With PBEsol, we obtain for a sheet of MoReSe2S2 a formation energy per atom of -0.54 eV per atom.
Calculations on CoFeSeS₃ in Pm with r2SCAN yield a formation energy per atom of -0.41 eV per atom.
Calculations on LiBeF3 in Ama2 with r²SCAN+rVV10 yield a V/N of 13.1 Å³ per atom.
With r2SCAN, we obtain for LiCu2Zn in Fm-3m (remark: doubtful: it includes the strain energy of another functional's geometry) a formation energy per atom of -0.08 eV per atom.
Calculations on cubic boron nitride with PBEsol yield an a-axis lattice constant of 3.604 Å, a mass density of 3.520 g/cm^3, an average nearest-neighbor distance ⟨d_NN⟩ of 1.561 Å, a minimum distance from B to its nearest neighbors of 1.561 Å and a longest B bond length in the first coordination shell of 1.561 Å. Experiment gives it a = 3.615 Å (cubic (fcc)) and a density of 3.487 g/cm³ (c-BN, 298 K).
With r²SCAN+D3(BJ), we obtain for a sheet of BiSbSeTe₂ in C2/m (2 monolayers) a cleavage energy E_cl of 0.32 J/m^2.
Calculations on Cd(OH)F in Pmn21 with optB86b-vdW yield a V/N of 11.6 Å³ per atom.
With r2SCAN, we obtain for Rb₂Po₂O₅ in Pba2 a mass density of 6.44 g/cm^3 and a cohesive energy per atom of 3.58 eV per atom.
With vdW-DF-cx, we obtain for a bismuth-for-selenium substitution (site 4 of 4) in WHf₃Se₈ in Pmm2 (substitution level 1/16) an electronic DOS in a window of about ±0.4 eV centered on the Fermi energy of 0.519 states/eV per atom.
Calculations on RbLaS₂ in R-3m with HSEsol yield a net magnetic moment μ of 0.00 μ_B/atom.
With r²SCAN+D4, we obtain for Al₂PSb in P3m1 a V/N of 24.5 Å³ per atom.
Calculations on Na₂Li₃Fe₅O₁₀ in P-1 with r²SCAN+U yield a mass density of 4.28 g/cm^3 and an energy above the convex hull of competing phases of 41 meV/atom.
Calculations on Mn₃O₂F₂ in C2/m with r²SCAN+U yield a V/N of 12.8 Å³ per atom.
Calculations on TlHg₅Cl₁₁ in C2/m with PBE yield a calculated bandgap of 2.89 eV.
With LAK, we obtain for K₄CdP₂ in R-3m a V/N of 36.2 Å³ per atom.
Calculations on Hf₃TiO₈ in P2 with r²SCANh yield a net magnetic moment μ of 0.00 μ_B/atom.
Calculations on Zr3Nb2BeGe3 in P63/mcm with r2SCAN yield a mass density of 7.38 g/cm^3, an energy above the convex hull of competing phases of 46 meV/atom, a cohesive energy per atom of 5.75 eV per atom and a DOS at E_F of 0.40 per eV per atom.
Calculations on Nb₂TeSI₂ in Imm2 with r²SCAN+rVV10 yield a calculated bandgap of 0.34 eV.
Calculations on D022-TiGa₃ (in the unit cell of TiAl₃) with PBEsol yield an electronic DOS in a window of about ±0.2 eV centered on the Fermi energy of 0.405 states/eV per atom and a mean Fermi speed of 4.999 10⁵ m/s.
With rev-vdW-DF2, we obtain for Th2SiI2 in P-3m1 a formation energy per atom of -1.03 eV per atom.
With r2SCAN, we obtain for Rb2MnAs2 in Ibam a mass density of 3.77 g/cm^3, an energy above the convex hull of competing phases of 102 meV/atom, a cohesive energy per atom of 2.61 eV per atom and a DOS at E_F of 0.43 per eV per atom.
With r2SCAN, we obtain for ScAl₂ in P6₃/mmc a mass density of 3.05 g/cm^3, an energy above the convex hull of competing phases of 6 meV/atom, a cohesive energy per atom of 4.26 eV per atom and a DOS at E_F of 0.56 per eV per atom. Experimentally, ScAl2 (Fd-3m) has a density of 3.017 g/cm³ (X-ray density).
Calculations on boron sulfide (B₂S₃) in P1 with r²SCAN with independent particles and HSE06's gap yield an independent-particle electronic dielectric constant of 4.45, an Abbe number (ν_d) of 10.3, a polarization-dependent absorption edge shift of 0.17 eV and an abs. coeff. (589 nm) of 0.00 per μm.
Calculations on KCr5Te6Se2 in C2/m with r2SCAN yield a V/N of 26.1 Å³ per atom.
Calculations on MgZnMo₂O₈ in C2/m with HSE06 yield a calculated bandgap of 5.03 eV.
Calculations on RbNbO2Cl2 in P21/m with r²SCAN+rVV10 yield a formation energy per atom of -2.42 eV per atom.
Calculations on BaAgAsSe₆ in R3 with r²SCAN+rVV10 yield a net magnetic moment μ of 0.00 μ_B/atom.
With r2SCAN, we obtain for face-centered cubic lithium (+3.6% isotropic strain within the (110) plane) (remark: doubtful) an energy difference ΔE with respect to the unstrained lattice of 3.419 meV/atom.
Calculations on Ba₃H₂I₃F in P4/nmm with r²SCAN+rVV10 yield a calculated minimum direct band gap of 3.24 eV.
Calculations on Cu₃MgS₈ in P2₁ (wavelength: 633, thickness: 10) with r²SCAN, for the best-conducting or the mean polarisation yield an E_pl of the lowest plasmon mode (best-conducting or average polarization) of 1.74 eV.
Calculations on Nd2TeS2 in P-3m1 with r2SCAN yield a compression modulus of 61 GPa.
Calculations on Rh₄Cu₂P₃ in P-3m1 with r2SCAN yield a net magnetic moment μ of 0.00 μ_B/atom.